Simulation summary

Formula & Space group & Theory & Remark & Result \\
\hline
Hf$_{3}$ZrO$_{8}$ (hafnium zirconium oxide) & P1, #1 & r2SCAN & - & magnetic moment 0.00 μB/formula unit \\
CoIrP (cobalt iridium phosphide) & F$\bar{4}$3m, #216 & r2SCAN & - & total spin moment per formula unit 0.00 μB \\
Ta$_{2}$VN$_{5}$ (tantalum vanadium nitride) & Pbca, #61 & r2SCAN & - & total magnetic moment per formula unit 0.00 μB \\
rhombohedral BaCeO3 & R-3c & r2SCAN & - & total magnetic moment per formula unit 0.00 Bohr magnetons \\
intermetallic BaInSn & P6$_{3}$/mmc, #194 & r2SCAN & - & total magnetic moment per formula unit 0.00 Bohr magnetons \\
Ca$_{2}$MnO$_{3}$ (calcium manganese oxide) & Immm, #71 & DSH & - & magnetic moment 0.00 μB per formula unit \\
intermetallic Co$_{3}$Ni$_{3}$In$_{2}$ & Fmmm, #69 & HSE06 & another spin order may be lower & total magnetic moment per formula unit 6.40 Bohr magnetons \\
quadruple perovskite YCu3Fe4O12 & Im-3 & r²SCAN+U & - & total magnetic moment 0.00 μB/formula unit \\
Ba$_{2}$(SO$_{4}$)$_{2}$·H$_{2}$O & P1, #1 & r2SCAN & - & total magnetic moment per formula unit 0.00 μB \\
Cu16Cd7PtO32 & I-4 & r²SCAN+U & - & total spin moment 0.04 μB per formula unit \\
KAgZnS2 & I-4m2 & r2SCAN & - & magnetic moment 0.00 μB/formula unit \\
Ra2FeMoO6 & P-6m2 & r2SCAN & - & total spin moment 4.0 μB/formula unit \\
ClCsO$_{6}$Sb$_{4}$ & P6/mmm, #191 & optB86b-vdW & - & net magnetic moment 0.00 μB per formula unit \\
Ca2TaSbO7 & P-4m2 & r2SCAN & - & net moment 0.00 μB/formula unit \\
β-Na2S2 & P63/mmc & r2SCAN & - & total spin moment 0.00 μB per formula unit \\
Mn$_{2}$CoB$_{2}$ (manganese cobalt boride) & Cmmm, #65 & r²SCAN+rVV10 & - & total magnetic moment per formula unit 6.91 Bohr magnetons \\